{"compound": "orthorhombic lithium silicide LiSi8", "space_group": "Pmm2, orthorhombic", "method": "r²SCAN", "highest vibration at Γ, without the longitudinal shift [cm⁻¹]": 490, "lowest optical vibration [cm⁻¹]": 88, "root-mean-square frequency of the vibrations [cm⁻¹]": 331}
{"compound": "Mn2InSb", "space_group": "P-6m2", "method": "SevenNet-l3i5 (machine-learned potential)", "shear modulus (Hill average) [GPa]": 27.26, "Young's modulus (Hill average) [GPa]": 73.41, "elastic constant C11 [GPa]": 136.9, "elastic constant C12 [GPa]": 57.02, "elastic constant C13 [GPa]": 46.29, "elastic constant C33 [GPa]": 143.4}